Calculated properties

YCr (Pbcm) was studied in r2SCAN, where its magnetization M equals 0.06 μ_B/atom.
Within r2SCAN+rVV10 shifted to the HSE06 gap, Na2CdSnSe4 (I-4, no. 82) is found to have a zero-frequency electronic refractive index of 2.27, a high-frequency dielectric constant of 5.14, a n(589 nm) of 2.47, a long-wavelength refractive-index anisotropy of 0.081, an optical anisotropy Δn (589 nm) of 0.029 and a threshold energy for direct absorption of 1 per micrometer of 2.35 eV.
Within r2SCAN, La3Co4Ni2 (C2/m, no. 12) is found to have a V_zz(Ni) of -3.05 ×10²¹ V/m², an EFG asymmetry parameter η at the Ni site of 0.23, an absolute value of eQV_zz/h at the nickel nucleus of 12.0 MHz and a highest nuclear quadrupole resonance frequency of nickel of 6.03 MHz.
amorphous In74Mg26 oxide was studied in r2SCAN+rVV10 (remark: a learned potential made the glass), where its electronic dielectric constant equals 4.21 and its total static dielectric constant equals 14.3.